Calculated properties

Q: What does r2SCAN give for tetragonal ScTiCu₄ZnGa [P4/mmm]?
A: The absorption of a small sphere in water (400 to 700 nm) is 16 μm²/μm³ and the absorption of a small sphere in water (700 to 1350 nm) is 6.2 μm²/μm³.

Q: What does r2SCAN give for tetragonal HfRh₄Zn₃ [P4/mmm]?
A: The absorption of a small sphere in water (400 to 700 nm) is 13 μm²/μm³ and the absorption of a small sphere in water (700 to 1350 nm) is 6.0 μm²/μm³.